monoclinic CsAsH₂ [Cm] | HSE06 | computed max. energy gap near EF: 2.699 eV | computed HOMO-LUMO energy gap ΔEHL: 2.699 eV
monoclinic strontium tungsten oxide [C2/c] | HSE06 | computed max. energy gap near EF: 6.172 eV | computed HOMO-LUMO energy gap ΔEHL: 6.172 eV